Compound	Symmetry	System	experiment	Theory	Remark	Result
cubic PbSe(100)/cubic Ge(100)	-	-	-	r2SCAN+rVV10	-	work of separation (WoS) 0.742 J/m^2; shortest nearest-neighbor distance across the interface 2.45 Å; interface dipole Δ -0.265 eV
KAgSe	P4/nmm	(100) surface, 13.3 Å film	-	PBEsol	-	surface energy σ 0.4 J/m^2
Mn2Ag2AlS6	C2/m	-	-	LDA	-	magnetic moment 0.5 μB/atom
Sr2Au3ZnSn4	P-4m2	-	-	r2SCAN	-	N(E_F) including spin-orbit coupling 0.34 per eV per atom
L10 NbIr(110) contact to tetragonal CdZnTe₂(001) [zincblende (100)]	-	-	-	r2SCAN+rVV10 with HSE06 band edges	this method failed a lab check: a barrier's change between two metals on one substrate	n-type SBH 1.08 eV; p-type SBH 0.45 eV
CaGaInPd₂(100) slab	P4/nmm	4.3 Å film	-	PBEsol	-	surface energy σ 1.0 J/m^2
ScHfRuIr	F-43m	-	-	r2SCAN	-	density of states at the Fermi energy 0.20 per eV per atom
AuPF6	Fm-3m	-	-	HSE06	doubtful: it includes the strain energy of another functional's geometry	formation energy from the elements -2.1 eV atom⁻¹
Mg₅SrY₄	P4/mmm	-	-	r2SCAN	-	μ_0M 0.012 T; electron spin polarisation at ε_F -4 %
Cl₇Tl₃V	Cm	-	-	r2SCAN+U+rVV10	-	average electron effective mass 1.90 m_0
B2 potassium fluoride	-	-	KF (rocksalt, Fm-3m): band gap 10.7 eV	LDA	-	theoretical widest band gap in the vicinity of the Fermi level 7.216 eV; theoretical gap between the highest occupied and lowest unoccupied levels 7.216 eV
S₅SeSn₆	C2/m	-	-	PBEsol	-	lowest zone-center optical phonon frequency (negative if imaginary) 15.10 cm⁻¹
O₅TiW	Amm2	-3% biaxial strain in the (010) plane	-	LAK	-	density of states within about 0.2 eV of the Fermi energy 0.066 states/eV per atom
AuCaPd	Imma	-	-	r2SCAN	-	second-order elastic constant C44 52.1 GPa; second-order elastic constant C55 48.8 GPa; second-order elastic constant C66 28.6 GPa
glassy SiC₂.₃₄₆N₀.₅ (mass density 2.732 g cm⁻³)	-	-	-	r2SCAN+rVV10	a learned potential made the glass; this method failed its lab check; its conductivities tend to be low	κ_AF at 300 K 1.36 W/(m·K); thermal diffusivity (300 K) 0.677 mm²/s
AsB₃N₂	P3m1	on the lattice of B3N2P	-	MACE-MPA-0 (machine-learned potential)	-	lowest zone-center optical phonon frequency (negative if imaginary) 196.1 cm⁻¹
AlF₅Mg	P2₁2₁2₁	-	-	r2SCAN	-	Bader partial charge averaged over Mg sites 1.81 e; Bader partial charge averaged over Al sites 2.64 e; Bader partial charge averaged over F sites -0.89 e
Rb2NaSnOF5	I4mm	-	-	HSE06	-	theoretical smallest direct gap 4.62 eV; theoretical band-gap energy (incl. SOC) 4.62 eV; theoretical direct gap E_g,dir with spin-orbit coupling included 4.62 eV
La₃Mg₅	Cmmm	-	-	r2SCAN	-	worst-axis ρ_0λ 37.8 ×10⁻¹⁶ Ω m²
SScY	P3m1	-	-	r2SCAN	-	Y-site V_zz -1.73 ×10²¹ V/m²; (V_xx − V_yy)/V_zz at the Y site 0.00; Sc-site V_zz -1.16 ×10²¹ V/m²; (V_xx − V_yy)/V_zz at the Sc site 0.00; modulus of the scandium nuclear quadrupole coupling e²Qq/h 6.17 MHz; position of the highest-frequency peak in the scandium NQR spectrum 1.32 MHz
Cu₉Si₄Sr(213) slab	I4/mcm	-	-	r2SCAN	-	surface energy σ 1.5 J/m^2
amorphous Sb19Se40.5Te40.5	-	-	-	a learned potential	-	density 5.411 g/cm³; number density 30.514 atoms/nm³; MCN 2.534
glassy hafnium tantalum silicon titanium oxide (Hf₀.₅₃Ta₀.₂₆Si₀.₁₂Ti₀.₀₉O₂.₁₃)	-	-	-	r2SCAN+rVV10	a learned potential made the glass	density 7.611 g/cm³; Young's modulus 116.487 GPa; ⟨CN_cation⟩ 5.849; average distance between bonded atoms 2.014 Å; formation energy per atom (E_form) -3.384 eV atom⁻¹
La₄NSbSi	Cmcm	-	-	r2SCAN+rVV10	-	worst-axis ρ_0λ 55.8 ×10⁻¹⁶ Ω m²; transport spin polarisation 2 %